Simulation summary

Q: What does DFT (PBEsol) give for LaYCu$_2$O$_4$ (No. 164)?
A: The ΔH$_f$ is -2.37 eV atom⁻¹.

Q: What does r2SCAN meta-GGA give for Tl$_2$Sn$_2$TaO$_5$ (No. 65)?
A: The ΔH$_f$ is -1.57 eV atom⁻¹.

Task: estimate the r2SCAN meta-GGA result for Ta$_2$VFe$_5$B$_2$ (No. 127).
Answer: ΔH$_f$ -0.28 eV atom⁻¹

Task: estimate the r2SCAN meta-GGA result for RaGd$_2$PdO$_5$ (No. 127).
Answer: ΔH$_f$ -2.85 eV atom⁻¹

Task: estimate the optB88-vdW result for RuInO$_4$ (No. 13) (remark: not the ground state; doubtful: it includes the strain energy of another functional's geometry).
Answer: ΔH$_f$ -1.32 eV atom⁻¹

Task: estimate the PBEsol+D3(BJ) result for PbHg$_3$SeTe$_3$ (No. 25) (remark: doubtful: it includes the strain energy of another functional's geometry).
Answer: ΔH$_f$ -0.05 eV atom⁻¹

Task: estimate the r2SCAN meta-GGA result for CsLuSe2 (P63/mmc).
Answer: ΔH$_f$ -1.96 eV atom⁻¹

Task: estimate the r2SCAN meta-GGA result for Ca4NiSn8 (Pmm2).
Answer: ΔH$_f$ -0.45 eV atom⁻¹